Simulation summary

| crystal | symmetry | system | expt. | theory | defect formation energy [eV] |
|---|---|---|---|---|---|
| Pt | Fm-3m | neutral Pt vacancy, Pt-rich | Pt (Fm-3m): vacancy formation energy = 1.51 eV (monovacancy formation enthalpy) | r2SCAN | 0.56 |